Ti3W5 (space group Im-3m, #229) / LDA / cell volume (Z = 2) 243.0 Å³
Sc2S2Te (space group P-3m1, #164) / optB88-vdW / cell volume 114.6 Å³ / number of formula units Z 1 / volume per atom 22.92 Å³
ZnSc2Se4 spinel / HSE06+D3 / volume of the conventional unit cell 1280 Å³ / number of formula units Z 8 / volume per atom 22.86 Å³
Ti2NiCd5 (space group I4/mmm, #139) / MACE-MPA-0 (machine-learned potential) / unit cell volume (16 atoms) 295.2 Å³
MgZnCdSe2Te (space group Cmc21, #36) / PBEsol / volume of the unit cell (Z = 4) 657.6 Å³
In2GaAsSb2 (space group Imm2) / r2SCAN / cell volume V 299.6 Å³ / number of formula units Z 2 / volume per atom 24.97 Å³
Bi2O3 (space group R3, #146) / r2SCAN / unit cell volume (hexagonal axes, 30 atoms) 570.0 Å³
La11Mn4Ge6 (space group C2/m) / r2SCAN / unit-cell volume 1173 Å³ / number of atoms in the cell 42
NaICl2 (space group P63/mmc) / SOGGA11 / conventional cell volume 315.2 Å³ / number of atoms in the cell 8
Li4Y3VO8 (space group C2, #5) / r2SCAN+U / conventional cell volume (32 atoms) 374.7 Å³
ScIrRhAl (space group I-4m2, #119) / HSE06 / unit-cell volume (8 atoms) 118.0 Å³
γ-WO3 / r2SCAN+U / cell volume V 427.2 Å³ / number of formula units Z 8
Ti2SnC (space group R-3m, #166) / r2SCAN / volume of the conventional unit cell (hexagonal axes) 181.0 Å³ / number of atoms in the cell 12 / volume per atom 15.08 Å³
CdPbAsSb (space group Cc, #9) / PBEsol / volume of the conventional unit cell 519.6 Å³ / number of formula units Z 4
NaNSiO (space group R3m) / LDA / cell volume V (hexagonal axes, Z = 3) 177.3 Å³ / volume per atom 14.78 Å³
Ni3Sn-type Sc3In / PBE / conventional cell volume 186.3 Å³ / number of atoms in the cell 8
YAgSe2 (space group P-3m1) / PBEsol / volume of the conventional unit cell 91.62 Å³ / number of atoms in the cell 4
Hg2Zn3S3Se2 (space group R3m) / PBEsol / unit cell volume (hexagonal axes) 683.4 Å³ / number of atoms in the cell 30 / volume per atom 22.78 Å³
Sr3CoNbN4 (space group P21/c, #14) / r2SCAN / conventional cell volume (36 atoms) 618.1 Å³
RbKMg2F6 (space group Fm-3m, #225) / PBE / unit cell volume 547.8 Å³ / number of formula units Z 4 / volume per atom 13.69 Å³
Rb3Ag2AuP2 (space group C2/m, #12) / r2SCAN / conventional cell volume 460.5 Å³ / number of formula units Z 2
Na4LiSbO5 (space group Cm, #8) / HSE06 / cell volume (22 atoms) 280.6 Å³
KNaLi2Be4Sb3P (space group Cm) / r2SCAN (remark: doubtful: this method may have relaxed the cell to another structure than the given one) / unit-cell volume 482.4 Å³ / number of formula units Z 2
Cs2MnTe2 (space group Ibam, #72) / PBEsol / unit cell volume (20 atoms) 840.2 Å³ / volume per atom 42.01 Å³